| formula | symmetry | functional | cell volume [Å³] | number of formula units Z |
|---|---|---|---|---|
| AlTaO4 | No. 36 | MACE-MPA-0 (machine-learned potential) | 293.9 | 4 |